| compound | symmetry | case | method | remark | result |
|---|---|---|---|---|---|
| ZrRuSi/Si (110) Schottky contact | - | - | r2SCAN | - | interface energy 1.10 J/m² |
| Ti₅Ru₆Al | Immm | neutral Ru vacancy defect (v_Ru) (next to 1 Al and 7 Ti), 24-atom supercell | HSE06 | doubtful: the average over energy may be far from the value at the Fermi level itself, and can even change the other way | density of states within about 0.4 eV of the Fermi level 0.359 states/eV per atom |
| MgHf₂O₅ | Cmcm | - | r2SCAN | - | specific heat at 300 K 0.333 J/(g K) |
| TmPdGa₂ | Cmcm | - | r2SCAN | - | mean Bader basin volume (Tm) 15.5 Å³; mean Bader basin volume (Pd) 21.0 Å³; mean Bader basin volume (Ga) 17.3 Å³ |
| CoSiB metallic glass (atomic ratio Co:Si:B = 75:15:10) | - | - | r2SCAN | a learned potential made the glass; some cells are partly ordered; this method failed its lab check | vibrational thermal conductivity at 300 K 0.90 W/(m K) |
| Cu₂SiTe₃ | Cc | native Te interstitial (Teᵢ) | DD-RSH-CAM | further charges may be stable | transition level above valence band (0/-2) 0.79 eV; transition level below conduction band (0/-2) 0.15 eV |
| CaSnGeO5 | C2/c | - | r2SCAN | - | highest polar longitudinal frequency 838 cm-1 |
| AuSb2S2 | P21/m | - | HSE06+SOC | - | undoped carriers of each sign (300 K) 3.4e+21 per cm³; undoped carriers of each sign (600 K) 3.4e+21 per cm³; undoped carriers of each sign (900 K) 3.4e+21 per cm³ |
| C₄H₃N₅O₃ | P2₁/c | - | r2SCAN+rVV10 | - | electron mass (along b) 4.8 m_e; electron mass (at 7° from a) 8.0 m_e; electron mass (at 7° from the normal to the ab plane) 37 m_e |
| LaMn₂CmO₆ | Pmc2₁ | - | r2SCAN+U | - | sizes of spin moments (with spin-orbit coupling, Mn) 3.35 μB; sizes of spin moments (with spin-orbit coupling, Cm) 6.22 μB; net spin moment (with spin-orbit coupling) 1.16 μB per formula unit |
| CsV₂MoO₈ | P1̄ | - | r2SCAN+U | - | electron density of states mass 3.1 m_e; effective density of conduction states at 300 K 1.4e+20 per cm³; distance to the next conduction band of its spin 0.38 eV; hole mass 4.3 m_e; hole density of states mass 9.3 m_e; effective density of valence states at 300 K 7.1e+20 per cm³ |
| a-Al–Si–O–N (24.8 at.% Al, 13.4 at.% Si, 57.5 at.% O and 4.3 at.% N) | - | - | r2SCAN | a learned potential made the glass | static dielectric constant 7.100 |
| glaserite-type K₃HoV₂O₈ | - | n-type conduction | r2SCAN+SOC | - | Seebeck coefficient at 300 K (doping 1e+18 per cm³) -604 μV/K; Seebeck coefficient at 300 K (doping 1e+19 per cm³) -408 μV/K; Seebeck coefficient at 300 K (doping 1e+20 per cm³) -224 μV/K; Seebeck coefficient at 300 K (doping 1e+21 per cm³) -84 μV/K |
| P6₃/mmc NbSe₂ (0001)/R3̄m LaCuO₂ (112̄0) junction | - | - | r2SCAN+rVV10 | - | shortest distance across 3.17 Å; interface dipole 1.97 eV |
| NaMoCl₆ | R3̄ | uniaxially strained by +3% along [0001] | r2SCAN | - | lowest optical phonon at the zone centre (negative if imaginary) -381.6 cm⁻¹ |
| Au₇In₂SnBi₂ | C2/m | - | r2SCAN | - | electrons per atom (filled shells, Sn 5s) 1.7; band centre from the Fermi level (filled shells, Sn 5s) -7.15 eV; electrons per atom (filled shells, Sn 5p) 2.8; band centre from the Fermi level (filled shells, Sn 5p) -4.06 eV; electrons per atom (filled shells, Bi 6s) 1.9; band centre from the Fermi level (filled shells, Bi 6s) -10.94 eV |
| Sr₂ZnO₃ | C2/c | - | r2SCAN | - | hole mass (normal to the bc plane) 1.3 m_e; hole mass (along c) 6.9 m_e; hole mass (along b) 14 m_e |
| Sc₂AgC | R3̄m | - | r2SCAN | - | interband ε2 (0.5 eV) 32; interband ε2 (0.75 eV) 20; interband ε2 (1 eV) 17; interband ε2 (1.25 eV) 13; interband ε2 (1.5 eV) 11; interband ε2 (2 eV) 13 |
| CdCr₂VO₆ | R3 | - | PBEsol | without LO-TO splitting | highest zone-center phonon frequency 591 cm-1 |
| Pt₅Pd₃ | R3̄m | - | PBEsol | - | phonon-limited resistivity at 300 K 10 μΩ cm |
| Tl2CdZnF6 | P4/mmm | at 2 GPa | PBEsol | - | computed smallest direct gap 3.832 eV |
| Y₆AgIn₂ | P4₂/mnm | - | r2SCAN | - | electrons per atom (filled shells, In 5p) 2.6; band centre from the Fermi level (filled shells, In 5p) -1.79 eV |
| Sr₃NbAs₃O | Pnma | - | r2SCAN+rVV10 | - | formation energy -1.7 eV/atom |
| a-Ta–W–O (16.5 at.% Ta, 10.6 at.% W and 72.9 at.% O) | - | - | r2SCAN+rVV10 | a learned potential made the glass | density 6.674 g/cm³; Young's modulus 59.912 GPa; mean coordination of the cations 5.367; mean bond length 1.912 Å; formation energy -2.673 eV/atom |